Calculated properties

Formula; Symmetry; Method; Result
Au2Nb3Ta4; C2/m, #12; r2SCAN meta-GGA; "elastic modulus c11 273 GPa; elastic modulus c12 171 GPa; elastic modulus c13 132 GPa; elastic modulus c22 252 GPa; elastic modulus c23 178 GPa; elastic modulus c33 275 GPa"
Y3Mg3IrPt2; P-62m; r2SCAN meta-GGA; "elastic modulus c11 130 GPa; elastic modulus c12 71.2 GPa; elastic modulus c13 76.8 GPa; elastic modulus c33 125 GPa; elastic modulus c44 38.1 GPa"
Bi2HfRh2Ti; Pm, #6; r2SCAN meta-GGA; elastic modulus c46 -0.3 GPa
stoiberite (Cu5O10V2); -; r2SCAN meta-GGA; "elastic modulus c44 29.7 GPa; elastic modulus c55 41.0 GPa; elastic modulus c66 39.6 GPa; elastic modulus c15 6.6 GPa; elastic modulus c25 1.4 GPa; elastic modulus c35 11.9 GPa"
Y2ZnSe; Cmcm; r2SCAN meta-GGA; "elastic modulus c11 108 GPa; elastic modulus c12 33.4 GPa; elastic modulus c13 71.9 GPa; elastic modulus c22 160 GPa; elastic modulus c23 35.5 GPa; elastic modulus c33 118 GPa"
LaS6Y3; P21/m, #11; r2SCAN meta-GGA; "elastic modulus c44 37.8 GPa; elastic modulus c55 34.9 GPa; elastic modulus c66 25.9 GPa; elastic modulus c15 0.0 GPa; elastic modulus c25 -1.0 GPa; elastic modulus c35 -9.9 GPa"
PrSbO4; P21/c; r2SCAN meta-GGA; elastic modulus c46 -2.9 GPa
ScRhCuSi2; I-4m2; r2SCAN meta-GGA; "elastic modulus c11 207 GPa; elastic modulus c12 93.1 GPa; elastic modulus c13 133 GPa; elastic modulus c33 254 GPa; elastic modulus c44 68.4 GPa; elastic modulus c66 55.8 GPa"